First-principles data

Na3Ba3PBi2 in P-62m, No. 189 was studied in r2SCAN+SOC, where its electron effective mass equals 0.18 m0. CrP5O15 in Pc, No. 7 was studied in r2SCAN+U+rVV10, where its electron effective mass equals 34.00 m0.